Calculated properties

* orthorhombic EuHo2S4 (Pnma): DFT-r2SCAN unit cell volume (28 atoms) 664.7 Å³, volume per atom 23.74 Å³
* cubic NaTlMnH6 (F-43m): WC (remark: not the ground state) unit cell volume 420.0 Å³, number of formula units Z 4
* SnCdSSe (Pmm2): PET-OMat-S (machine-learned potential) unit cell volume (4 atoms) 128.6 Å³
* PdNiBi2 (P-3m1): DFT-PBEsol unit cell volume 82.07 Å³, number of atoms in the cell 4
* CaAg5P (P4/nmm): DFT-r2SCAN unit cell volume (Z = 2) 261.4 Å³
* beta-Li3TaO4 (C2/c): DFT-HSE06 unit cell volume (Z = 8) 596.5 Å³, volume per atom 9.320 Å³
* cubic Rb3SeO4H (P-43m): SG4 unit cell volume (Z = 1) 199.9 Å³, volume per atom 22.21 Å³
* trigonal LiTlF4 (P3): DFT-r2SCAN unit cell volume (Z = 3) 197.3 Å³